Computed values

HSE06 hybrid DFT gives antisite As on the In sublattice in ordered InAs0.875P0.125 (F-43m, no. 216) (atomic position 16e: 0.13, 0.13, 0.13) (remark: further charges may be stable) a transition level above valence band (+2/+1) of 0.39 eV and a transition level below conduction band (+2/+1) of 0.14 eV.
DFT (PBEsol) gives ordered Zr0.5Ti0.5 (Pmma, no. 51) a density of 5.90 g/cm³, an energy above competing phases of 41 meV/atom and a states at Fermi level of 1.04 per eV per atom.
r2SCAN meta-GGA gives ordered K0.5Na0.5C (Pnma, no. 62) an energy of formation of 0.10 eV/atom.
r2SCAN meta-GGA predicts that La2FeRhGe4 (Amm2, no. 38) has a longest distance from La to its first shell of neighbours of 3.719 Å.
r2SCAN meta-GGA gives Ru3Ir (Pmmn, no. 59) a permittivity at 633 nm (ε1) of 9.9 and a permittivity at 633 nm (ε2) of 48.
r²SCAN+rVV10 predicts that Cs2GeS4 (C2/m) has a distance to the next valence band of 0.21 eV.
r²SCAN+rVV10 gives C4H6PtS6 (P2_1/c, no. 14) a cohesive energy with spin-orbit coupling of 4.13 eV/atom.
r2SCAN meta-GGA gives V6FeIr (Amm2) a site moments (Fe) of 1.86 μB and a site moments (Ir) of 0.14 μB.
r²SCAN+rVV10 predicts that C14H16Cl2PtS2 (P-1, no. 2) has an electron density of states mass of 5.0 m_e, an effective density of conduction states at 300 K of 2.8e+20 per cm³, a distance to the next conduction band of 0.77 eV, a hole mass of 49 m_e, a hole density of states mass of 16 m_e and an effective density of valence states at 300 K of 1.6e+21 per cm³.
r2SCAN meta-GGA predicts that SrCaCoN2 (C2/m) (at 300 K) has a frequency below which heat is carried (50%) of 59 cm-1 and a frequency below which heat is carried (90%) of 132 cm-1.
r2SCAN meta-GGA gives V4WAl (Cmmm, no. 65) a computed band gap of 0.00 eV.
r2SCAN meta-GGA gives La5Ir2Ag2 (Cmce) a field gradient Vzz (Ag) of 3.79 ×10²¹ V/m².